Simulation summary

## PaTlO4 (No. 15)
r2SCAN results
net magnetic moment: 0.00 μB/formula unit

## Cd2AgTlSe2S2 (No. 42)
r2SCAN results
total magnetic moment per formula unit: 0.00 μB

## ZrNi4Te (F-43m)
r2SCAN results
magnetic moment: 1.84 μB per formula unit

## In19Bi12AgO48 (No. 2)
r²SCANh results
total magnetization per formula unit: 0.00 Bohr magnetons

## TiZr7Bi16O40 (No. 8)
r²SCANh results
magnetic moment: 0.00 μB per formula unit

## VBiEuO5 (No. 2)
r2SCAN results
total spin moment per formula unit: 7.00 μB

## Mo2NbO8 (No. 8)
r²SCAN+rVV10 results
magnetic moment: 0.00 μB per formula unit

## BeTi4N2 (No. 63)
r2SCAN results
total magnetic moment: 0.00 μB/formula unit